## Ni$_{2}$Al$_{2}$Ge (P$\bar{3}$m1)
DFT-r2SCAN results
cell volume V (Z = 1): 67.55 Å³

## TaNbAu3 (Cmcm)
DFT-HSE06 results
cell volume V (Z = 4): 347.0 Å³
volume per atom: 17.35 Å³

## La2C2As4ClF (Pm)
DFT-r2SCAN results
cell volume V (10 atoms): 251.1 Å³

## Ge4S2SeTe (Cm)
rev-vdW-DF2 results
cell volume V (32 atoms): 755.0 Å³
volume per atom: 23.60 Å³

## CdHg$_{3}$S$_{2}$Se$_{2}$ (Amm2)
DFT-r2SCAN results
cell volume V: 443.3 Å³
number of formula units Z: 2

## Cu2TaPdTe4 (P-42m)
DFT-r2SCAN results
cell volume V (8 atoms): 216.8 Å³

## VWO$_{5}$ (I4mm)
PET-MAD-S 1.6 (machine-learned potential) results
cell volume V (Z = 2): 230.6 Å³

## Pd3Ge2 (Cmcm)
DFT-r2SCAN results
cell volume V (20 atoms): 316.4 Å³

## CdZnSeTe (P3m1)
WC results
cell volume V: 114.2 Å³
number of atoms in the cell: 4
volume per atom: 28.56 Å³

## chalcopyrite NaPN$_{2}$ (I$\bar{4}$2d)
DFT-HSE06 results
cell volume V (16 atoms): 171.7 Å³

## Sc6Zr2N (C2/c)
DFT-r2SCAN results
cell volume V (Z = 4): 780.5 Å³

## LaNb$_{2}$Al$_{4}$ (I4/mmm)
DFT-PBEsol results
cell volume V (14 atoms): 264.5 Å³

## Mg3SeTe2 (Imm2)
LAK results
cell volume V: 380.7 Å³
number of formula units Z: 2

## Li2CuSb (F-43m)
DFT-PBEsol results
cell volume V: 244.8 Å³
number of formula units Z: 4

## Ca$_{3}$TiCAs$_{2}$ (P$\bar{6}$m2)
DFT-PBEsol results
cell volume V: 155.9 Å³
number of formula units Z: 1

## CdZn$_{3}$O$_{4}$ (P$\bar{4}$m2)
PET-OMat-S+D3(BJ) (machine-learned potential) results
cell volume V: 105.0 Å³
number of atoms in the cell: 8

## KRh$_{2}$P$_{2}$ (I4/mmm)
DFT (LDA) results
cell volume V (Z = 2): 186.7 Å³

## PbWSe$_{4}$ (P2/m)
rev-vdW-DF2 results
cell volume V: 147.6 Å³
number of formula units Z: 1
volume per atom: 24.60 Å³

## Zr$_{2}$TiCu (P4/mmm)
WC results
cell volume V: 72.21 Å³
number of formula units Z: 1
volume per atom: 18.05 Å³

## InGa3Sb2As2 (Amm2)
OFR2 results
cell volume V: 428.2 Å³
number of atoms in the cell: 16
volume per atom: 26.76 Å³

## InTe (P63/mmc)
PET-MAD-S 1.6+D3(BJ) (machine-learned potential) results
cell volume V: 283.4 Å³
number of formula units Z: 4

## CoW2Ge3Si3 (I4mm)
optB88-vdW results
cell volume V (18 atoms): 257.2 Å³

## SrSF$_{6}$ (C2)
DFT-PBEsol results
cell volume V: 236.0 Å³
number of formula units Z: 2

## Mn4Co4Si3Ge (Pm)
PET-OMat-S (machine-learned potential) results
cell volume V: 146.5 Å³
number of formula units Z: 1

## PtCuAu2 (P4/mmm)
DFT-r2SCAN results
cell volume V (Z = 1): 62.12 Å³

## trichromium silicide (Pm$\bar{3}$n)
AM05 results
cell volume V (Z = 2): 88.19 Å³

## Cs2KVF6 (Fm-3m)
MACE-MPA-0 (machine-learned potential) results
cell volume V: 812.3 Å³
number of formula units Z: 4

## AlRuGa (Pmmm)
SevenNet-l3i5 (machine-learned potential) results
cell volume V: 50.92 Å³
number of formula units Z: 1

## Ba$_{2}$H$_{3}$Br (P$\bar{3}$m1)
DFT-r2SCAN results
cell volume V (6 atoms): 131.2 Å³

## Ag$_{2}$MgSeI$_{2}$ (Cmc2$_{1}$)
DFT-r2SCAN results
cell volume V: 776.6 Å³
number of atoms in the cell: 24

## Zr$_{3}$Ti$_{2}$S$_{7}$Se$_{3}$ (P3m1)
r2SCAN+D3(BJ) results
cell volume V: 331.0 Å³
number of atoms in the cell: 15

## α-elemental iron
CHGNet 0.3.0 (machine-learned potential) results
cell volume V: 23.08 Å³
number of atoms in the cell: 2
volume per atom: 11.54 Å³